| Crystal | Space group | Functional | Remark | Result |
|---|---|---|---|---|
| TiMo | Amm2 | DFT-r2SCAN | - | imaginary dielectric function ε2 (interband only) at 3 eV 19; imaginary dielectric function ε2 (interband only) at 5 eV 13 |
| BaAl2ZrO6 | #121 | LAK | doubtful: it includes the strain energy of another functional's geometry | heat of formation -3.2 eV per atom |